compound & space group & case & theory & remark & result \\
\hline
F6 V1 Zr1 & No. 225 & - & r2SCAN+U shifted to the HSE06 gap & - & onset of direct absorption at 10 per μm 3.53 eV; direct absorption at 589 nm 0.00 per μm; efficiency of an ideal solar cell 0.5 μm thick by direct absorption 1.2 % \\
BaSbS2F & P4/nmm & - & r2SCAN & - & hole mass (in the ab plane) 0.096 m_e; hole mass (along c) 21 m_e \\
Be4 Cu3 Ga1 Ni2 & No. 123 & - & r2SCAN & - & formation energy -0.23 eV/atom \\
Ba1 In1 Zn1 & No. 12 & - & r2SCAN & - & elastic constant (C46) 7.0 GPa \\
Al2 Cu1 Pd1 & No. 225 & - & WC & - & density of states within about 0.4 eV of the Fermi level 0.202 states/eV per atom \\
SrCu2GeSi & I4mm & - & r2SCAN & - & volume 17.8 Å³/atom \\
Pt2 Si2 Ti1 Zr1 & No. 160 & - & LDA & - & volume 17.3 Å³/atom \\
Ir4 La3 Mg4 & No. 71 & - & r2SCAN & - & field gradient Vzz (Mg) -0.56 ×10²¹ V/m²; field gradient's asymmetry (Mg) 0.20; quadrupole coupling size (Mg) 2.70 MHz; highest NQR line (Mg) 0.805 MHz \\
AlVO4 & I41/amd & - & PBEsol & - & lowest optical phonon at the zone centre (negative if imaginary) 142.2 cm⁻¹; mean electronic relative permittivity 4.350; onset of strong absorption (10 per μm) 3.155 eV; reflectance at 589 nm 18.70 %; refractive index at 589 nm 2.524; extinction coefficient at 589 nm 0.000 \\
Ag2 S4 Tl2 U1 & No. 12 & T = 300 K & r2SCAN & - & lattice thermal conductivity (a) 0.34 W/(m K); lattice thermal conductivity (b) 0.58 W/(m K); lattice thermal conductivity (c) 0.41 W/(m K) \\
Nb2 Ti1 & No. 139 & - & r2SCAN & - & field gradient Vzz (Ti) -0.60 ×10²¹ V/m²; field gradient's asymmetry (Ti) 0.00; quadrupole coupling size (Ti) 3.58 MHz; highest NQR line (Ti) 0.766 MHz; field gradient Vzz (Nb) 0.35 ×10²¹ V/m²; field gradient's asymmetry (Nb) 0.00 \\
Bi3 La1 S6 & No. 11 & - & r2SCAN+rVV10 & - & volume 26.0 Å³/atom \\
Ca2TiPt3Ge4 & P-4m2 & - & r2SCAN & - & states at the Fermi level per eV per atom of its element (Ca 3d) 0.20; states at the Fermi level per eV per atom of its element (Ti 3d) 1.05; states at the Fermi level per eV per atom of its element (Pt 5d) 0.29; states at the Fermi level per eV per atom of its element (Ge 4s) 0.055; states at the Fermi level per eV per atom of its element (Ge 4p) 0.31 \\
Ag2 Rh1 Ti1 & No. 139 & 4.5 GPa & HSE06 & - & calculated band gap 0.00 eV \\
Al2 Pd1 & No. 225 & - & r2SCAN & without LO-TO splitting & highest zone-center phonon 279 cm-1 \\
Al1 As2 Ga3 N2 & No. 8 & - & PET-OMAD-S (machine-learned potential) & - & lowest optical phonon at the zone centre (negative if imaginary) 55.50 cm⁻¹ \\
CaAlGe & P63/mmc & - & r2SCAN & - & plasma frequency 2.42 eV; rms Fermi velocity 5.19 ×10⁵ m/s; resistivity times mean free path 48.0 ×10⁻¹⁶ Ω m²; lowest plasma frequency 2.22 eV; highest plasma frequency 2.51 eV; resistivity times mean free path along best axis 41.7 ×10⁻¹⁶ Ω m² \\
Cs2WO4 & C2/m & - & r2SCAN+rVV10 & - & shear modulus 9 GPa; Young's modulus 25 GPa \\
As1 Bi3 Te6 & No. 160 & - & r2SCAN+rVV10 and r2SCAN & - & mean electronic permittivity 29.51 \\
Ag2 Ba1 Cl8 Pu1 & No. 2 & - & r2SCAN+rVV10 shifted to the HSE06 gap & - & calculated onset above band gap 0.01 eV; onset of direct absorption at 10 per μm 4.98 eV; direct absorption at 589 nm 2.2 per μm; efficiency of an ideal solar cell 0.5 μm thick by direct absorption 30.9 % \\
As3 Cu2 P1 Si2 & No. 5 & - & r2SCAN, from the Fermi surface & - & mean plasma frequency 3.62 eV \\
Ag2 Li1 Pd1 Zr8 & No. 139 & [100], [001] shear strain component = +1.5% & HSE06 & - & calculated band gap 0.00 eV \\
Ca2 O4 Pd1 & No. 55 & Cl atom occupying an O lattice site (Cl_O), 4g site at (0.21, 0.05, 0) & r2SCAN with HSE06 band edges & - & emission width at 300 K (hole capture at charge 0) 0.49 eV \\
Mg2Zr2CuAgAu2 & P-4m2 & - & r2SCAN & - & reflectance (450 nm) 40 %; reflectance (550 nm) 50 %; reflectance (633 nm) 48 %; reflectance (650 nm) 48 % \\
K1 Mo1 O4 Rb2 & No. 5 & - & r2SCAN+U & - & hole mass (along a) 4.2 m_e; hole mass (normal to the ab plane) 15 m_e; hole mass (along b) 20 m_e \\
monoclinic Li2ZrO3 & C2/c & (11-1) surface & r2SCAN & - & surface energy 1.12 J/m2 \\
Co4 Ga1 Mn3 & No. 123 & - & mBEEF & - & magnetic moment 1.58 μB/atom \\
Ba1 Ga1 Mg2 Ni1 & No. 123 & - & r2SCAN & - & interband ε2 (0.5 eV) 17; interband ε2 (0.75 eV) 15; interband ε2 (1 eV) 18; interband ε2 (1.25 eV) 16; interband ε2 (1.5 eV) 15; interband ε2 (2 eV) 19 \\
Sb2 Sn2 Te5 & No. 164 & - & r2SCAN+SOC & The undoped crystal's own electrons and holes change the coefficient by 10 μV/K or more up to 10¹⁹ per cm³ at 300 K, up to 10²⁰ at 600 K and up to 10²⁰ at 900 K, and the second set's often at heavier doping and lower temperature too. Those values hang on the overlap, and on giving electrons and holes the same relaxation time. r2SCAN can close a real gap & undoped Seebeck coefficient (300 K) 76 μV/K; undoped Seebeck coefficient (600 K) 77 μV/K; undoped Seebeck coefficient (900 K) 55 μV/K \\
Ti3P-type La3Ge & - & - & r2SCAN & - & volume 32.3 Å³/atom \\
H-type lanthanum pyrosilicate & - & interstitial H atom (H_i) & r2SCAN & - & binding energy of one added H atom -2.19 eV; volume that one added H atom takes up 5.8 Å³; change of the cell's net moment with one H atom added 1 μB \\
FeWN2 & P63/mmc & - & r2SCAN & - & Neel temperature 487 K; mean field temperature 697 K; Curie Weiss temperature 452 K; magnon bandwidth 133 meV; fastest magnon speed 14 km/s; slowest magnon speed 10 km/s \\